DFT results

Calculations on C7H5NO5Sr (space group P-1) with r²SCAN yield a r2SCAN gap without SOC of 3.38 eV.
Calculations on Na2S2TeZr (space group C2/m, #12) with r²SCAN yield a r2SCAN gap without SOC of 1.22 eV.
With r²SCAN, we obtain for AsSr (space group P-6m2, #187) a r2SCAN gap without SOC of 0.21 eV.
Calculations on CdCs2O7P2 (space group Pnma, #62) with r²SCAN yield a r2SCAN gap without SOC of 4.18 eV.